Calculated properties

| formula | space group | theory | result |
|---|---|---|---|
| NaAs | P4/mmm | GGA-PBEsol | unit cell volume 39.28 Å³; number of formula units Z 1 |
| NaLaYAg | P4mm | PET-OMat-S (machine-learned potential) | unit cell volume (Z = 1) 121.6 Å³ |
| cubic Al4 Mg13 Ni12 | I-43m, cubic | GGA-PBE | unit cell volume 871.7 Å³; number of atoms in the cell 58 |
| dhcp Al | - | r2SCAN+D3(BJ) | unit cell volume 62.54 Å³; number of atoms in the cell 4 |
| monoclinic Ge3 Si5 Ti2 Zr2 | C2, monoclinic | GGA-PBEsol | unit cell volume 375.9 Å³; number of formula units Z 2 |
| orthorhombic Ag1 O5 Se1 V1 | Pbcm, orthorhombic | r2SCAN+U | unit cell volume (Z = 4) 436.8 Å³ |
| rhombohedral In1 S2 Sc1 | R3m, rhombohedral | GGA-PBEsol | unit cell volume (hexagonal axes, 12 atoms) 258.8 Å³ |
| rhombohedral Hg3 Se1 Te3 Zn1 | R3m, rhombohedral | HSE | unit cell volume (hexagonal axes) 773.6 Å³; number of formula units Z 3; volume per atom 32.24 Å³ |
| triclinic O12 P2 Si1 Sn3 | P1, triclinic | r²SCAN | unit cell volume 487.8 Å³; number of formula units Z 2; volume per atom 13.55 Å³ |
| monoclinic C1 O2 | C2, monoclinic | PET-MAD-S 1.6+D3(BJ) (machine-learned potential) | unit cell volume (Z = 8) 216.5 Å³ |
| monoclinic Al1 Cu2 S3 | Cm, monoclinic | PET-OMat-S (machine-learned potential) | unit cell volume (Z = 2) 221.6 Å³; volume per atom 18.46 Å³ |
| orthorhombic Ca3 O8 V2 | Fddd, orthorhombic | r²SCAN | unit cell volume (Z = 24) 4249 Å³; volume per atom 13.62 Å³ |
| geikielite (MgTiO<sub>3</sub>) | - | r2SCAN+U | unit cell volume (hexagonal axes, Z = 6) 307.8 Å³; volume per atom 10.26 Å³ |
| Ca2TeSe | P4/mmm | SCAN | unit cell volume (4 atoms) 118.1 Å³; volume per atom 29.52 Å³ |
| orthorhombic Ru6 Sn5 Y3 | Immm, orthorhombic | r²SCAN | unit cell volume 561.4 Å³; number of formula units Z 2; volume per atom 20.05 Å³ |
| triclinic Ce1 Hf7 O16 | P-1, triclinic | r²SCAN | unit cell volume (48 atoms) 572.2 Å³ |
| orthorhombic Ba1 O5 Pd1 Tb2 | Pnma, orthorhombic | GGA-PBEsol | unit cell volume (Z = 4) 510.8 Å³ |
| trigonal Ag1 O6 Se2 Tl3 | P-3m1, trigonal | r2SCAN+rVV10 | unit cell volume (Z = 1) 222.0 Å³; volume per atom 18.50 Å³ |
| tetragonal Al1 H5 Na2 | P4/mmm, tetragonal | r²SCAN | unit cell volume (Z = 1) 96.48 Å³ |
| monoclinic Mg1 Sn3 Sr3 | C2/m, monoclinic | r²SCAN | unit cell volume 917.3 Å³; number of atoms in the cell 28 |
| cubic Be4 Ga1 Ir1 | F-43m, cubic | AM05 | unit cell volume 226.3 Å³; number of atoms in the cell 24; volume per atom 9.430 Å³ |
| tetragonal Mo1 O6 Te1 | P4mm, tetragonal | PBE+U | unit cell volume 111.0 Å³; number of atoms in the cell 8; volume per atom 13.88 Å³ |
| cubic In1 Nb4 Se4 Te4 | F-43m, cubic | GGA-PBEsol | unit cell volume (52 atoms) 1343 Å³ |
| tetragonal Co3 Ni3 Pt2 | P4mm, tetragonal | EAM (force field) | unit cell volume 93.17 Å³; number of atoms in the cell 8 |
| orthorhombic Ba1 Ca1 O6 Zr2 | Imm2, orthorhombic | PET-OMat-S+D3(BJ) (machine-learned potential) | unit cell volume (20 atoms) 280.3 Å³ |
| trigonal O2 Tl2 Zn1 | P3m1, trigonal | rev-vdW-DF2 | unit cell volume 89.25 Å³; number of formula units Z 1 |
| CdZnO2 | P4/mmm | RPBE | unit cell volume (4 atoms) 49.05 Å³; volume per atom 12.26 Å³ |
| cubic B12 Zr1 | Fm-3m, cubic | GGA-PBE | unit cell volume 405.1 Å³; number of formula units Z 4; volume per atom 7.790 Å³ |
| Hf2S3 | C2/m | r²SCAN | unit cell volume (20 atoms) 395.4 Å³; volume per atom 19.77 Å³ |
| orthorhombic Cu1 Sr2 Zn1 | Amm2, orthorhombic | GGA-PBEsol | unit cell volume 228.4 Å³; number of atoms in the cell 8 |
| orthorhombic Ag2 O2 Pd1 | Immm, orthorhombic | GGA-PBEsol | unit cell volume 133.0 Å³; number of atoms in the cell 10 |
| monoclinic Co2 S2 Se1 Sn1 | C2/m, monoclinic | PET-OMat-S (machine-learned potential) | unit cell volume (Z = 4) 416.4 Å³; volume per atom 17.35 Å³ |